Calculated properties

Calculations on ordered PbZr0.5Ti0.5O3 (I4mm, tetragonal) with DFT (PBE) yield a unit cell volume (20 atoms) of 283.3 Å³.

Calculations on calcium zinc oxysulfide (CaZnOS) (P3m1, trigonal) with DFT (PBEsol) yield a unit cell volume (Z = 1) of 67.61 Å³.

With DFT (PBEsol), we obtain for Ca3BSbO3 (P63/mmc, hexagonal) a unit cell volume (Z = 2) of 285.8 Å³ and a volume per atom of 17.86 Å³.

Calculations on platinum(II) iodide (PtI2) (R-3, rhombohedral) with r²SCAN+rVV10 yield a unit cell volume (hexagonal axes) of 900.2 Å³ and a number of formula units Z of 9.

With HSE06 hybrid DFT, we obtain for IrCoLaGe2 (I-4m2, tetragonal) a unit cell volume of 177.7 Å³ and a number of formula units Z of 2.

With r2SCAN meta-GGA, we obtain for Zn3Ba2As2O2 (I4/mmm, tetragonal) a unit cell volume (Z = 2) of 346.0 Å³.

With r2SCAN meta-GGA, we obtain for Co2Zr2Sc (P4/mbm, tetragonal) a cell volume V of 177.5 Å³ and a number of atoms in the cell of 10.

Calculations on Li2US2 (I4/mmm) with DFT (PBE) yield a cell volume of 162.7 Å³ and a number of atoms in the cell of 10.